According to derived from AMSET without the carriers' screening of phonons (r²SCAN's bands fitted to HSE06's, with spin-orbit coupling), and from the phonons' Boltzmann equation (r²SCAN), CuZn2Au3Si2Te8 [P-4] has a peak figure of merit with holes at 600 K for the lattice scaled from 300 K of 1.79.
At the derived from AMSET without the carriers' screening of phonons (r²SCAN's bands fitted to HSE06's, with spin-orbit coupling), and from the phonons' Boltzmann equation (r²SCAN) level, monoclinic Al2 Cu2 Se3 Te1 [C2] shows a peak figure of merit with holes at 600 K for the lattice scaled from 300 K of 0.279.
At the derived from AMSET without the carriers' screening of phonons (r²SCAN's bands fitted to HSE06's, with spin-orbit coupling), and from the phonons' Boltzmann equation (r²SCAN) level, antiperovskite Ca3BiN [Pm-3m] shows a peak figure of merit with holes at 600 K for the lattice scaled from 300 K of 0.137.
According to derived from AMSET without the carriers' screening of phonons (r²SCAN's bands fitted to HSE06's, with spin-orbit coupling), and from the phonons' Boltzmann equation (r²SCAN), chalcopyrite MgSiAs2 [I-42d] has a peak figure of merit with holes at 600 K for the lattice scaled from 300 K of 0.102.